DFT results

According to r2SCAN meta-GGA, orthorhombic Pd₂PtY (Cmcm, no. 63) has an exothermicity of the N₂ uptake reaction of 0.76 eV per molecule and a first-step gravimetric N₂ capacity of 1.6 %.